Calculated properties

| crystal | space group | functional | result |
|---|---|---|---|
| CsCl-type NdCd | - | DFT-r2SCAN | imaginary part of the interband dielectric function at 3 eV 12; imaginary part of the interband dielectric function at 5 eV 4.8 |
| Ag$_{2}$Ga$_{4}$Al$_{3}$ | P$\bar{1}$ | DFT-r2SCAN | imaginary part of the interband dielectric function at 3 eV 11; imaginary part of the interband dielectric function at 5 eV 2.3 |
| Au3In2Sb2 | C2/m | DFT-r2SCAN | imaginary part of the interband dielectric function at 3 eV 12; imaginary part of the interband dielectric function at 5 eV 4.4 |
| Sc$_{4}$HfNi$_{5}$ | P4/mmm | DFT-r2SCAN | imaginary part of the interband dielectric function at 3 eV 12; imaginary part of the interband dielectric function at 5 eV 11 |
| AuZr$_{4}$N$_{3}$ | P6$_{3}$/mmc | DFT-r2SCAN | imaginary part of the interband dielectric function at 3 eV 5.3; imaginary part of the interband dielectric function at 5 eV 6.1 |
| BaLaAl$_{2}$Ge | Cmcm | DFT-r2SCAN | imaginary part of the interband dielectric function at 3 eV 13; imaginary part of the interband dielectric function at 5 eV 7.7 |
| Ni8ZnSi2 | Immm | DFT-r2SCAN | imaginary part of the interband dielectric function at 3 eV 8.2; imaginary part of the interband dielectric function at 5 eV 6.9 |
| CaCo$_{2}$AsP | I4mm | DFT-r2SCAN | imaginary part of the interband dielectric function at 3 eV 8.8; imaginary part of the interband dielectric function at 5 eV 7.5 |
| La$_{3}$IrPd | C2/m | DFT-r2SCAN | imaginary part of the interband dielectric function at 3 eV 11; imaginary part of the interband dielectric function at 5 eV 7.8 |
| Y5SiBi4 | I4/m | r2SCAN+rVV10 | imaginary part of the interband dielectric function at 3 eV 11; imaginary part of the interband dielectric function at 5 eV 9.2 |
| HfTiCAs | P$\bar{6}$m2 | DFT-r2SCAN | imaginary part of the interband dielectric function at 3 eV 14; imaginary part of the interband dielectric function at 5 eV 11 |
| CaInP | P4/nmm | r2SCAN+rVV10 | imaginary part of the interband dielectric function at 0.5 eV 6.4; imaginary part of the interband dielectric function at 0.75 eV 9.0; imaginary part of the interband dielectric function at 1 eV 11; imaginary part of the interband dielectric function at 1.25 eV 11; imaginary part of the interband dielectric function at 1.5 eV 9.4; imaginary part of the interband dielectric function at 2 eV 8.4 |
| Pt$_{2}$SnBi$_{3}$ | Pm | r2SCAN+rVV10 | imaginary part of the interband dielectric function at 3 eV 17; imaginary part of the interband dielectric function at 5 eV 6.8 |
| Zn$_{3}$Ga$_{2}$ | R$\bar{3}$m | DFT-r2SCAN | imaginary part of the interband dielectric function at 3 eV 5.8; imaginary part of the interband dielectric function at 5 eV 1.3 |
| MgPd$_{4}$GaAl$_{2}$ | R$\bar{3}$m | DFT-r2SCAN | imaginary part of the interband dielectric function at 3 eV 7.5; imaginary part of the interband dielectric function at 5 eV 6.4 |
| Ba$_{4}$Pt$_{2}$Cl | R$\bar{3}$m | r2SCAN+rVV10 | imaginary part of the interband dielectric function at 0.5 eV 14; imaginary part of the interband dielectric function at 0.75 eV 16; imaginary part of the interband dielectric function at 1 eV 15; imaginary part of the interband dielectric function at 1.25 eV 19; imaginary part of the interband dielectric function at 1.5 eV 11; imaginary part of the interband dielectric function at 2 eV 3.3 |
| cubic SrRuO3 | Pm-3m | DFT-r2SCAN | imaginary part of the interband dielectric function at 3 eV 5.3; imaginary part of the interband dielectric function at 5 eV 2.9 |
| WRu4Ga3 | R-3m | DFT-r2SCAN | imaginary part of the interband dielectric function at 0.5 eV 15; imaginary part of the interband dielectric function at 0.75 eV 7.2; imaginary part of the interband dielectric function at 1 eV 15; imaginary part of the interband dielectric function at 1.25 eV 22; imaginary part of the interband dielectric function at 1.5 eV 21; imaginary part of the interband dielectric function at 2 eV 23 |
| MgTiRhPd | F$\bar{4}$3m | DFT-r2SCAN | imaginary part of the interband dielectric function at 0.5 eV 76; imaginary part of the interband dielectric function at 0.75 eV 42; imaginary part of the interband dielectric function at 1 eV 19; imaginary part of the interband dielectric function at 1.25 eV 20; imaginary part of the interband dielectric function at 1.5 eV 18; imaginary part of the interband dielectric function at 2 eV 16 |
| Ti$_{2}$NbIr | P4$_{2}$/mmc | DFT-r2SCAN | imaginary part of the interband dielectric function at 0.5 eV 77; imaginary part of the interband dielectric function at 0.75 eV 56; imaginary part of the interband dielectric function at 1 eV 44; imaginary part of the interband dielectric function at 1.25 eV 44; imaginary part of the interband dielectric function at 1.5 eV 43; imaginary part of the interband dielectric function at 2 eV 34 |
| SrLa2SnN | P4/mmm | r2SCAN+rVV10 | imaginary part of the interband dielectric function at 0.5 eV 17; imaginary part of the interband dielectric function at 0.75 eV 16; imaginary part of the interband dielectric function at 1 eV 10; imaginary part of the interband dielectric function at 1.25 eV 6.5; imaginary part of the interband dielectric function at 1.5 eV 8.5; imaginary part of the interband dielectric function at 2 eV 11 |
| La$_{5}$RhZn$_{4}$ | P4/mmm | DFT-r2SCAN | imaginary part of the interband dielectric function at 3 eV 8.8; imaginary part of the interband dielectric function at 5 eV 7.1 |
| ScMoAl | Imma | DFT-r2SCAN | imaginary part of the interband dielectric function at 3 eV 13; imaginary part of the interband dielectric function at 5 eV 7.2 |
| InGa$_{4}$ | I4/mmm | DFT-r2SCAN | imaginary part of the interband dielectric function at 0.5 eV 85; imaginary part of the interband dielectric function at 0.75 eV 59; imaginary part of the interband dielectric function at 1 eV 62; imaginary part of the interband dielectric function at 1.25 eV 63; imaginary part of the interband dielectric function at 1.5 eV 58; imaginary part of the interband dielectric function at 2 eV 45 |
| Hf2ZrSi2 | P4/mbm | DFT-r2SCAN | imaginary part of the interband dielectric function at 0.5 eV 57; imaginary part of the interband dielectric function at 0.75 eV 34; imaginary part of the interband dielectric function at 1 eV 26; imaginary part of the interband dielectric function at 1.25 eV 18; imaginary part of the interband dielectric function at 1.5 eV 19; imaginary part of the interband dielectric function at 2 eV 19 |
| Th$_{5}$GeSb$_{4}$ | I4/m | r2SCAN+rVV10 | imaginary part of the interband dielectric function at 0.5 eV 13; imaginary part of the interband dielectric function at 0.75 eV 5.1; imaginary part of the interband dielectric function at 1 eV 2.8; imaginary part of the interband dielectric function at 1.25 eV 2.8; imaginary part of the interband dielectric function at 1.5 eV 5.1; imaginary part of the interband dielectric function at 2 eV 6.5 |
| PdGa2 | Cmce | DFT-r2SCAN | imaginary part of the interband dielectric function at 3 eV 12; imaginary part of the interband dielectric function at 5 eV 5.4 |
| Nd$_{3}$Ag$_{4}$Sn$_{4}$ | Immm | DFT-r2SCAN | imaginary part of the interband dielectric function at 3 eV 19; imaginary part of the interband dielectric function at 5 eV 6.7 |
| Th$_{3}$B$_{2}$C$_{3}$ | P2/m | DFT-r2SCAN | imaginary part of the interband dielectric function at 0.5 eV 36; imaginary part of the interband dielectric function at 0.75 eV 24; imaginary part of the interband dielectric function at 1 eV 19; imaginary part of the interband dielectric function at 1.25 eV 14; imaginary part of the interband dielectric function at 1.5 eV 12; imaginary part of the interband dielectric function at 2 eV 12 |
| Ta$_{4}$Mn$_{5}$Al | P4/mmm | DFT-r2SCAN | imaginary part of the interband dielectric function at 0.5 eV 47; imaginary part of the interband dielectric function at 0.75 eV 36; imaginary part of the interband dielectric function at 1 eV 32; imaginary part of the interband dielectric function at 1.25 eV 27; imaginary part of the interband dielectric function at 1.5 eV 30; imaginary part of the interband dielectric function at 2 eV 29 |
| Ca2In3Sn3 | Pmmm | DFT-r2SCAN | imaginary part of the interband dielectric function at 3 eV 6.6; imaginary part of the interband dielectric function at 5 eV 5.0 |
| BaCa2PdO5 | Immm | DFT-r2SCAN | imaginary part of the interband dielectric function at 3 eV 2.4; imaginary part of the interband dielectric function at 5 eV 5.8 |